{"formula": "Sc2Co3Pd", "sg": "P63/mmc", "xc": "r2SCAN", "modulus of the cobalt nuclear quadrupole coupling e²Qq/h [MHz]": 9.88, "Co NQR frequency ν_NQR (highest line) [MHz]": 2.11, "electric field gradient Vzz at Pd [×10²¹ V/m²]": -13.3, "palladium electric field gradient (EFG) asymmetry parameter": 0.00, "modulus of the palladium nuclear quadrupole coupling e²Qq/h [MHz]": 213, "Pd NQR frequency ν_NQR (highest line) [MHz]": 63.8}
{"formula": "LaMoB3", "sg": "P21/m", "xc": "r2SCAN", "unscreened plasma frequency [eV]": 3.18, "RMS Fermi velocity [×10⁵ m/s]": 3.70, "interconnect figure of merit ρλ [×10⁻¹⁶ Ω m²]": 19.5, "lowest Drude plasma frequency [eV]": 2.49, "max. plasma freq. [eV]": 3.56, "resistivity–mean free path product along the best axis [×10⁻¹⁶ Ω m²]": 16.4}
{"formula": "HfZr2Zn2", "sg": "P4/mbm", "xc": "r2SCAN", "magnitude of the spin contribution to the hafnium magnetic moment in the presence of SOC [μB]": 0.29, "net μ_spin (SOC) [μB per formula unit]": 1.18}
{"formula": "NiTa2O6", "sg": "P321", "xc": "r2SCAN+U and HSE06", "C11 [GPa]": 346, "C12 [GPa]": 150, "C13 [GPa]": 173, "C33 [GPa]": 354, "C44 [GPa]": 136, "C14 [GPa]": -0.1}